| Crystal | Symmetry | Method | Remark | Magnetic moment [μB/formula unit] |
|---|---|---|---|---|
| cubic ErS | Fm-3m | DFT-PBE | not the ground state | 2.23 |
| tetragonal Au3Ti2Ca | P4/mmm | DFT (LDA) | - | 0.44 |
| orthorhombic CuRh2Mg3 | Cmmm | r²SCAN+rVV10 | - | 0.00 |
| hexagonal Ag3Cu2Y | P6/mmm | DFT-r2SCAN | - | 0.00 |
| orthorhombic GaNa5Ge2 | Ibam | DFT-r2SCAN | - | 0.00 |
| monoclinic Cr2MnSe2O10 | C2/m | DFT-r2SCAN | another spin order may be lower | 5.00 |
| cubic MnSe2 | Pa-3 | DFT (LDA) | other calculations of this phase find no net moment | 1.03 |
| antiperovskite InMn3N | - | LDA (VWN) | - | 8.29 |
| cubic Mo4GeSn3 | P-43m | BLYP | another spin order may be lower | 7.67 |
| rhombohedral GaTe | R-3m | vdW-DF3-opt2 | - | 0.00 |
| KCO3 | C2 | DFT-r2SCAN | - | 0.00 |
| NiTiCl6 | R3 | DFT (LDA) | another spin order may be lower | 2.0 |
| Cd2(CN2)F2 | C2/m | DFT-r2SCAN | - | 0.00 |
| tetragonal SnAs4 | I4_1/a | DFT-r2SCAN | - | 0.00 |
| monoclinic Ga3BN4 | Cm | DFT-HSE06 | - | 0.00 |
| tetragonal Pd3CoN | P4/mmm | DFT-PBE | another spin order may be lower | 1.5 |
| tetragonal YOF | I-4m2 | DFT-r2SCAN | - | 0.00 |
| triclinic Mn12Ge11O36C | P1 | DFT-HSE06 | the magnetic order is undecided | 0.00 |
| GaSnF7 | C2221 | r²SCAN+U+rVV10 | - | 0.00 |
| monoclinic WNaF7 | Cm | DFT-r2SCAN | - | 0.00 |
| olivine FeMgSiO4 | - | r²SCAN+U | - | 0.00 |
| monoclinic InAu2FeO6 | C2/c | r²SCAN+U | - | 0.00 |
| tetragonal CoW2Ta2 | I4/mmm | DFT-HSE06 | not the ground state | 1.79 |
| monoclinic NiFeBa4O8 | Pc | r²SCAN+rVV10 | another spin order may be lower | 6.00 |
| rhombohedral La4Ba3O9 | R3 | DFT-HSE06 | - | 0.00 |
| trigonal Sc9Ni2Te8 | P-3m1 | DFT-r2SCAN | - | 0.37 |
| monoclinic NiNb2P | P2_1/m | DFT-r2SCAN | - | 0.00 |
| NiAs-type SnIr | P6_3/mmc | DFT-r2SCAN | - | 0.00 |
| tetragonal Mn7W2B6 | P-42_1m | DFT-r2SCAN | - | 14.36 |
| orthorhombic CrNa2O2 | Immm | DFT-PBEsol | another spin order may be lower | 3.28 |
| Mn2RhS4 | C2/m | DFT-r2SCAN | - | 0.00 |
| monoclinic V2TlNaO6 | C2/c | DFT-r2SCAN | - | 0.00 |